Compound, Symmetry, Method, Remark, Result
Ni3AgZn4, Cmmm, DFT (PBEsol), -, volume of the unit cell (16 atoms) 198.5 Å³
ScGaAl2N4, Pm, r2SCAN meta-GGA, -, volume of the unit cell (8 atoms) 92.83 Å³
AlCdSbS, P3m1, r2SCAN meta-GGA, -, volume of the unit cell 109.3 Å³; number of formula units Z 1
CrScO₂Br₂, Pmm2, r2SCAN+U+rVV10, -, volume of the unit cell 112.6 Å³; number of formula units Z 1; volume per atom 18.76 Å³
Pd₈AgAu intermetallic, P2/m, r2SCAN meta-GGA, -, volume of the unit cell 153.8 Å³; number of formula units Z 1
strontium calcium titanium nitride SrCa₂Ti₃N₆, C2/m, r2SCAN meta-GGA, -, volume of the unit cell 287.0 Å³; number of atoms in the cell 24
AgCuAl intermetallic, Imm2, MACE-MPA-0 (machine-learned potential), doubtful, volume of the unit cell (6 atoms) 88.35 Å³
strontium tin sulfide SrSnS₃, R3̄, DFT (PBEsol), -, volume of the unit cell (hexagonal axes) 762.8 Å³; number of atoms in the cell 30
sodium bismuth telluride NaBiTe₂, P4/mmm, DFT (PBE), -, volume of the unit cell 129.1 Å³; number of atoms in the cell 4; volume per atom 32.26 Å³
Nb₂Co₂GaBi intermetallic, I4̄2d, r2SCAN meta-GGA, -, volume of the unit cell 406.6 Å³; number of formula units Z 4; volume per atom 16.94 Å³
NbZrGe₂Sb₂, P4mm, MACE-MPA-0 (machine-learned potential), -, volume of the unit cell (Z = 1) 120.4 Å³; volume per atom 20.06 Å³
W₇Ta intermetallic, P4̄m2, DFT (PBEsol), -, volume of the unit cell 129.2 Å³; number of atoms in the cell 8
RbNaLi2O2, Pmn21, PET-MAD-S 1.6 (machine-learned potential), -, volume of the unit cell 186.6 Å³; number of formula units Z 2
manganese gallium germanide Mn₂GaGe, I4/mmm, r2SCAN meta-GGA, -, volume of the unit cell (Z = 2) 118.0 Å³
Sr2V3O9, Cc, r2SCAN meta-GGA, -, volume of the unit cell 740.3 Å³; number of formula units Z 4; volume per atom 13.22 Å³
wolframite-type scandium niobate, P2/c, rSCAN, -, volume of the unit cell 141.6 Å³; number of formula units Z 2; volume per atom 11.80 Å³
Pt₃Zn₃Sn₂ intermetallic, Pm, DFT (PBE), -, volume of the unit cell 151.7 Å³; number of atoms in the cell 8
B₅P₂AsSb₂, R3m, DFT (PBEsol), -, volume of the unit cell (hexagonal axes) 432.9 Å³; number of formula units Z 3; volume per atom 14.43 Å³
Al₂NP, P3m1, DFT (PBEsol), -, volume of the unit cell 59.76 Å³; number of formula units Z 1; volume per atom 14.94 Å³
sodium tungsten oxide Na₄WO₅, P1̄, r2SCAN meta-GGA, -, volume of the unit cell (Z = 2) 235.8 Å³
lanthanum iridium phosphide LaIr₂P₂, C2, DFT (PBE), -, volume of the unit cell (30 atoms) 566.4 Å³
CrCo3Te4, P-43m, r2SCAN meta-GGA, doubtful, volume of the unit cell (Z = 1) 190.4 Å³
Ti₅Re₃OsPd intermetallic, P4/mmm, r2SCAN meta-GGA, -, volume of the unit cell (40 atoms) 599.2 Å³; volume per atom 14.98 Å³
magnesium selenide MgSe₂, R3̄m, r2SCAN meta-GGA, -, volume of the unit cell (hexagonal axes) 223.3 Å³; number of atoms in the cell 9; volume per atom 24.81 Å³
rutile germania, -, r2SCAN meta-GGA, -, volume of the unit cell 55.86 Å³; number of formula units Z 2
Zn7HfPO4N5, Cc, HSE06 hybrid DFT, -, volume of the unit cell (72 atoms) 856.1 Å³
LaNiZn intermetallic, P6̄2m, SevenNet-0 (machine-learned potential), -, volume of the unit cell 179.4 Å³; number of atoms in the cell 9; volume per atom 19.93 Å³
lanthanum manganese silicide LaMn₂Si₂, I4/mmm, HISS, doubtful, volume of the unit cell 197.7 Å³; number of atoms in the cell 10; volume per atom 19.77 Å³
SrMnAl₃ intermetallic, Pm3̄m, HSE06 hybrid DFT, -, volume of the unit cell 99.28 Å³; number of formula units Z 1
iron oxide Fe₉O₁₀, P1̄, MACE-MPA-0 (machine-learned potential), not the ground state, volume of the unit cell 214.0 Å³; number of atoms in the cell 19
rubidium bromide Rb₆Br₅, C2/m, r2SCAN+rVV10, -, volume of the unit cell (Z = 2) 970.2 Å³; volume per atom 44.10 Å³
Al₈Ga₈As₈P₇N, P1, HSEsol, -, volume of the unit cell 654.7 Å³; number of atoms in the cell 32